Computed values

1. Al2Ag (P4/nmm, no. 129): DFT-r2SCAN plasma frequency 8.21 eV, rms Fermi velocity 12.5 ×10⁵ m/s, resistivity times mean free path 9.46 ×10⁻¹⁶ Ω m², lowest plasma frequency 5.86 eV, highest plasma frequency 9.16 eV, resistivity times mean free path along best axis 7.74 ×10⁻¹⁶ Ω m²